{"formula": "C₁₀H₆Cl₂N₂S₂", "sg": "No. 2", "case": "external pressure of 1 GPa", "xc": "DD-r2SCANH", "calculated lowest direct band-gap energy E_dir [eV]": 4.295}
{"formula": "CaB₂C₂", "sg": "No. 140", "xc": "r²SCAN", "Bader volume averaged over Ca sites [Å^3]": 12.0, "Bader volume averaged over B sites [Å^3]": 3.3, "Bader volume averaged over C sites [Å^3]": 17.1}